{"compound": "LaMg3(100)/PZT 50/50 (110) [perovskite (100)] interface", "method": "r²SCAN+rVV10", "shortest interatomic distance across the interface [angstrom]": 2.09}
{"compound": "Y3Rh2Ga3", "space_group": "Cmcm, No. 63", "method": "DFT-r2SCAN", "ε_2^inter(0.5 eV)": 65, "ε_2^inter(0.75 eV)": 44, "ε_2^inter(1 eV)": 32, "ε_2^inter(1.25 eV)": 26, "ε_2^inter(1.5 eV)": 22, "ε_2^inter(2 eV)": 16}
{"compound": "LaPO4", "space_group": "I41/a", "method": "DFT-r2SCAN", "lanthanum electric field gradient (V_zz) [×10²¹ V/m²]": -5.66, "η of the EFG at La": 0.00, "absolute value of the nuclear quadrupole coupling constant of lanthanum [MHz]": 28.2, "frequency of the uppermost La NQR line [MHz]": 6.05, "phosphorus electric field gradient (V_zz) [×10²¹ V/m²]": 0.76, "η of the EFG at P": 0.00}
{"compound": "BiGaF6", "space_group": "R-3, No. 148", "system": "-0.5% (11-20) biaxial strain", "method": "HSE06+BSE", "exciton binding energy (lowest direct state) [eV]": 1.282, "lowest optically allowed excitonic transition energy [eV]": 5.309, "n(589 nm) with excitonic effects": 1.708}